First-principles data

Task: estimate the GGA-PBEsol result for rock-salt barium sulphide in #225 ((001) biaxial strain, ε = +2%) (remark: doubtful).
Answer: electron effective mass 0.43 m₀

Task: estimate the HSE result for NbReO6 in #107.
Answer: calculated band-gap energy 1.45 eV